{"formula": "RbAcSe2", "sg": "No. 166", "xc": "r²SCAN+rVV10", "E above hull [meV per atom]": 0.0, "cohesive energy per atom [eV per atom]": 4.61, "calculated density [g/cm³]": 5.44, "formation energy with SOC [eV per atom]": -2.090}
{"formula": "Ba8RhPt2Sn", "sg": "Cmmm", "xc": "r2SCAN", "E above hull [meV per atom]": 91, "cohesive energy per atom [eV per atom]": 3.55, "calculated density [g/cm³]": 5.11, "formation energy with SOC [eV per atom]": -0.494}
{"formula": "NaMgGaF6", "sg": "No. 163", "xc": "r2SCAN", "E above hull [meV per atom]": 4, "cohesive energy per atom [eV per atom]": 4.47, "calculated density [g/cm³]": 3.47}
{"formula": "AcGaHfO5", "sg": "No. 15", "xc": "r2SCAN", "E above hull [meV per atom]": 14, "cohesive energy per atom [eV per atom]": 6.64, "calculated density [g/cm³]": 8.02, "formation energy with SOC [eV per atom]": -3.272}